{"formula": "CoFePd2", "sg": "Fm-3m", "xc": "PBE", "remark": "another spin order may be lower", "total spin moment per formula unit [μB]": 5.59}
{"formula": "Pd3Ti4W", "sg": "P4/mmm", "xc": "r2SCAN", "total spin moment per formula unit [μB]": 0.00}
{"formula": "Pb16PdZr3Ti12O48", "sg": "I4mm", "xc": "r2SCANh", "total spin moment per formula unit [μB]": 0.00}
{"formula": "monoclinic copper difluoride", "xc": "HSE06", "total spin moment per formula unit [μB]": 0.00}
{"formula": "AsBi7La8O32", "sg": "P2", "xc": "r2SCAN", "total spin moment per formula unit [μB]": 0.00}
{"formula": "Co3Ni5Ti", "sg": "Imm2", "xc": "PBEsol", "remark": "another spin order may be lower", "total spin moment per formula unit [μB]": 5.50}
{"formula": "Cl9Rb3Sb2", "sg": "P-3m1", "xc": "r2SCAN+rVV10", "total spin moment per formula unit [μB]": 0.00}
{"formula": "Ba2CoO4", "sg": "P21/c", "xc": "r2SCAN+U", "total spin moment per formula unit [μB]": 0.00}